When Cu2CdO4 (space group I41/a) is calculated with r2SCAN+U, the four-phonon contribution to the total scattering rate of heat-carrying phonons at 300 K (BTE, r2SCAN+U) is 5.6 % and the Δκ<sub>lat</sub>/κ<sub>lat</sub> on full isotopic enrichment of every element (r2SCAN+U, 300 K) is 1.3 %.

We ran r2SCAN+U on infinite-layer SrFeO<sub>2</sub> (space group P4/mmm, No. 123) (temperature: 300, grain: 50) and found that its four-phonon contribution to the total scattering rate of heat-carrying phonons at 300 K (BTE, r2SCAN+U) is 8.2 %, its MFP above which phonons contribute half of κ<sub>L</sub> at 300 K from the Boltzmann transport equation with r²SCAN+U is 9.4 nm and its proportion of r2SCAN+U κ<sub>lat</sub> remaining with grain-boundary scattering in 50 nm grains at 300 K is 70 %.